Within AM05, the Mo-Co compound Mo$_{2}$Co (space group Fm$\bar{3}$m) is found to have a cell volume V of 180.9 Å³ and a number of formula units Z of 4. Within r2SCAN+D3, Cs$_{2}$MgSn$_{3}$Se$_{8}$ (cesium magnesium tin selenide) (space group P2$_{1}$2$_{1}$2$_{1}$) is found to have a cell volume (Z = 4) of 1876 Å³. the Mn-Zn compound MnZn$_{3}$ (space group C222) was studied in GGA-PBE, where its cell volume (16 atoms) equals 239.2 Å³ and its volume per atom equals 14.95 Å³. Within r²SCAN, SbGa$_{2}$Al$_{4}$P$_{7}$ (space group Imm2) is found to have a unit cell volume of 607.4 Å³ and a number of formula units Z of 2.